Calculated properties

amorphous Zn27.4In7.5Ge6.6Ga2.6O55.8 | r2SCAN+rVV10 (remark: a learned potential made the glass; this method failed its lab check; its conductivities tend to be low) | Allen-Feldman thermal conductivity at 300 K 0.742 W/(m K) | thermal diffusivity at 300 K 0.283 mm²/s